DFT results

Mg2Ir3PdSn4 (space group P-4m2, #115) by r2SCAN meta-GGA → permittivity at 633 nm (ε1) -4.9, permittivity at 633 nm (ε2) 23
Hf3Nb–a-HfO2 interface by r2SCAN meta-GGA (remark: a learned potential made the glass) → work function of the parted electrode 3.587 eV, unrelaxed work of separation 3.816 J/m²